DFT results

Calculations on P on Si's site in clinopyroxene ZnSiO3 (C2/c) (in the growth that favours it most) with r2SCAN with HSE06 band edges yield a formation energy at the VBM for charge state +1 of -3.30 eV, a formation energy at the VBM for charge state 0 of 1.90 eV and a formation energy at the VBM for charge state -1 of 7.42 eV.

Calculations on Ge on As's site in As2O5 (P41212) (site 4a at 0.1 0.1 0, in equilibrium with the phases into which the crystal would decompose) with r2SCAN with HSE06 band edges yield a formation energy at the VBM for charge state +1 of 1.67 eV, a formation energy at the VBM for charge state 0 of 1.79 eV and a formation energy at the VBM for charge state -1 of 3.31 eV.

Calculations on S on Se's site in Sr4Se3S (P4/mmm) (site 2g at 0 0 0.25, in the growth that favours it most) with r2SCAN+rVV10 with HSE06 band edges yield a formation energy at the VBM for charge state 0 of 0.04 eV.

With r2SCAN+rVV10 with HSE06 band edges, we obtain for As on P's site in orthorhombic SiP (Cmc21) (site 4a at 0 0.0 0.64, in the growth that favours it most) a formation energy at the VBM for charge state 0 of -0.01 eV.

Calculations on the K(Ba) defect in orthorhombic Ba2CaF6 (Immm) (in the growth that favours it most) with r2SCAN with HSE06 band edges (remark: further charges may be stable) yield a formation energy at the VBM for charge state 0 of 0.95 eV and a formation energy at the VBM for charge state -1 of 2.50 eV.

With r2SCAN with HSE06 band edges, we obtain for the As(P) defect in marcasite ruthenium diphosphide (in the growth that favours it most) a formation energy at the VBM for charge state +2 of 1.00 eV and a formation energy at the VBM for charge state 0 of 0.10 eV.

With r2SCAN with HSE06 band edges, we obtain for Ti vacancy in PdTiO4 (I41md) (in equilibrium with the phases into which the crystal would decompose) a formation energy at the VBM for charge state +1 of 3.60 eV, a formation energy at the VBM for charge state 0 of 4.68 eV, a formation energy at the VBM for charge state -1 of 5.81 eV, a formation energy at the VBM for charge state -3 of 8.36 eV and a formation energy at the VBM for charge state -4 of 9.90 eV.

Calculations on Ge on Y's site in cubic Y2O3 (Ia-3) (site 8a at 0 0 0, in the growth that favours it most) with r2SCAN with HSE06 band edges yield a formation energy at the VBM for charge state +1 of -1.46 eV, a formation energy at the VBM for charge state 0 of 2.65 eV and a formation energy at the VBM for charge state -1 of 5.76 eV.

With r2SCAN+rVV10 with HSE06 band edges, we obtain for Ho on Ba's site in BaMg2P2 (P-3m1) (in the growth that favours it most) a formation energy at the VBM for charge state +1 of -0.51 eV and a formation energy at the VBM for charge state 0 of 1.25 eV.

Calculations on interstitial H in Sr2TiO(PO4)2 (Cc) (in the growth that favours it most) with r2SCAN with HSE06 band edges (remark: further charges may be stable) yield a formation energy at the VBM for charge state +1 of -2.76 eV and a formation energy at the VBM for charge state 0 of 0.68 eV.

Calculations on N vacancy in CuC3NH4I (P-1) (in equilibrium with the phases into which the crystal would decompose) with r2SCAN+rVV10 with HSE06 band edges yield a formation energy at the VBM for charge state 0 of 0.52 eV and a formation energy at the VBM for charge state -1 of 1.79 eV.

Calculations on the v(La) defect in orthorhombic LaZn3As3 (Pnma) (in the growth that favours it most) with r2SCAN with HSE06 band edges yield a formation energy at the VBM for charge state 0 of 1.64 eV, a formation energy at the VBM for charge state -1 of 1.65 eV, a formation energy at the VBM for charge state -2 of 1.67 eV and a formation energy at the VBM for charge state -3 of 1.73 eV.

With r2SCAN+rVV10 with HSE06 band edges, we obtain for the N(O) defect in monoclinic TiSnO3 (P21/m) (site 2e at 0.31 0.25 0.39, in the growth that favours it most) (remark: further charges may be stable) a formation energy at the VBM for charge state +2 of 1.06 eV, a formation energy at the VBM for charge state +1 of 1.30 eV and a formation energy at the VBM for charge state -1 of 2.77 eV.

Calculations on the Nd(Mo) defect in β-RbNdMo2O8 (in the growth that favours it most) with r2SCAN with HSE06 band edges yield a formation energy at the VBM for charge state +3 of 0.32 eV, a formation energy at the VBM for charge state +2 of 1.09 eV, a formation energy at the VBM for charge state +1 of 2.56 eV, a formation energy at the VBM for charge state 0 of 4.14 eV, a formation energy at the VBM for charge state -1 of 7.20 eV and a formation energy at the VBM for charge state -2 of 10.53 eV.

Calculations on the H(i) defect in trigonal AgZnAlF6 (P-31c) (in the growth that favours it most) with r2SCAN with HSE06 band edges yield a formation energy at the VBM for charge state +1 of -0.42 eV, a formation energy at the VBM for charge state 0 of 3.13 eV and a formation energy at the VBM for charge state -1 of 5.49 eV.

Calculations on the v(Zn) defect in rhombohedral Zn2TeSe (R3m) (site 3a at 0 0 0.49, in the growth that favours it most) with r2SCAN+rVV10 with HSE06 band edges yield a formation energy at the VBM for charge state +2 of 2.81 eV, a formation energy at the VBM for charge state 0 of 2.06 eV, a formation energy at the VBM for charge state -1 of 2.12 eV and a formation energy at the VBM for charge state -2 of 2.37 eV.

Calculations on the Cr(Mo) defect in 3R-molybdenum sulfide selenide (R3m) (in the growth that favours it most) with r2SCAN+rVV10 with HSE06 band edges yield a formation energy at the VBM for charge state 0 of 0.93 eV, a formation energy at the VBM for charge state -1 of 1.72 eV and a formation energy at the VBM for charge state -2 of 3.01 eV.

With r2SCAN with HSE06 band edges, we obtain for the Ca(Al) defect in monoclinic Ca11Al14O32 (C2) (site 4c at 0.02 0.13 0.29, in the growth that favours it most) (remark: further charges may be stable) a formation energy at the VBM for charge state 0 of 3.09 eV and a formation energy at the VBM for charge state -1 of 5.24 eV.

With r2SCAN+rVV10 with HSE06 band edges, we obtain for the K(Ba) defect in orthorhombic BaCuScTe2Se (Cmcm) (in the growth that favours it most) a formation energy at the VBM for charge state 0 of 0.40 eV and a formation energy at the VBM for charge state -1 of 0.41 eV.

Calculations on the Mg(Al) defect in orthorhombic GaAlN2 (Pmc21) (in the growth that favours it most) with r2SCAN with HSE06 band edges (remark: further charges may be stable) yield a formation energy at the VBM for charge state 0 of 2.22 eV and a formation energy at the VBM for charge state -1 of 2.98 eV.

With r2SCAN with HSE06 band edges, we obtain for the v(O) defect in orthorhombic yttrium oxytungstate (P212121) (site 4a at 0.08 0.84 0.03, in the growth that favours it most) (remark: further charges may be stable) a formation energy at the VBM for charge state +2 of -5.30 eV, a formation energy at the VBM for charge state +1 of -1.34 eV and a formation energy at the VBM for charge state 0 of 2.63 eV.

With r2SCAN with HSE06 band edges, we obtain for the N(S) defect in orthorhombic Ta2Ni3S8 (Pbam) (site 4g at 0.01 0.85 0, in the growth that favours it most) a formation energy at the VBM for charge state +1 of 2.31 eV and a formation energy at the VBM for charge state -1 of 3.11 eV.

With r2SCAN with HSE06 band edges, we obtain for the Co(Ta) defect in monoclinic TaVO5 (P21/c) (site 4e at 0.06 0.25 0.36, in the growth that favours it most) a formation energy at the VBM for charge state -3 of 9.19 eV.

With r2SCAN with HSE06 band edges, we obtain for K on Ba's site in BaTe4O9 (C2/c) (in the growth that favours it most) (remark: further charges may be stable) a formation energy at the VBM for charge state -1 of 2.00 eV.

With r2SCAN with HSE06 band edges, we obtain for the H(i) defect in monoclinic CsSi(P2O7)F (P21) (in the growth that favours it most) a formation energy at the VBM for charge state +1 of -1.40 eV, a formation energy at the VBM for charge state 0 of 3.42 eV and a formation energy at the VBM for charge state -1 of 6.45 eV.

Calculations on the H(i) defect in monoclinic Ba2GeAs2 (P21/c) (in the growth that favours it most) with r2SCAN+rVV10 with HSE06 band edges yield a formation energy at the VBM for charge state +1 of 0.91 eV, a formation energy at the VBM for charge state 0 of 1.29 eV and a formation energy at the VBM for charge state -1 of 1.84 eV.

With r2SCAN with HSE06 band edges, we obtain for the Cl(O) defect in orthorhombic rubidium molybdenyl iodate (Pna21) (site 4a at 0.07 0.16 0.56, in equilibrium with the phases into which the crystal would decompose) (remark: further charges may be stable) a formation energy at the VBM for charge state +1 of -0.23 eV.

With r2SCAN with HSE06 band edges, we obtain for the v(Bi) defect in monoclinic Bi3InMo2O12 (C2/c) (site 4e at 0 0.16 0.25, in the growth that favours it most) a formation energy at the VBM for charge state +3 of 3.42 eV, a formation energy at the VBM for charge state +2 of 3.04 eV, a formation energy at the VBM for charge state +1 of 3.18 eV, a formation energy at the VBM for charge state 0 of 4.33 eV and a formation energy at the VBM for charge state -3 of 8.63 eV.

With r2SCAN with HSE06 band edges, we obtain for the Li(Mg) defect in cubic MgCd3O4 (P-43m) (in the growth that favours it most) (remark: further charges may be stable) a formation energy at the VBM for charge state 0 of 1.84 eV and a formation energy at the VBM for charge state -1 of 2.43 eV.

With r2SCAN with HSE06 band edges, we obtain for the Ga(i) defect in monoclinic gallia (in the growth that favours it most) a formation energy at the VBM for charge state +3 of -5.85 eV.

With r2SCAN with HSE06 band edges, we obtain for the C(O) defect in hexagonal zinc(II) oxide (P63mc) (site 2b at 1/3 2/3 0.96, in the growth that favours it most) a formation energy at the VBM for charge state +1 of 2.91 eV, a formation energy at the VBM for charge state 0 of 4.23 eV, a formation energy at the VBM for charge state -1 of 6.44 eV and a formation energy at the VBM for charge state -2 of 9.60 eV.

With r2SCAN with HSE06 band edges, we obtain for V on Pd's site in Na2PdO2 (Immm) (in the growth that favours it most) a formation energy at the VBM for charge state +1 of 3.06 eV and a formation energy at the VBM for charge state 0 of 4.79 eV.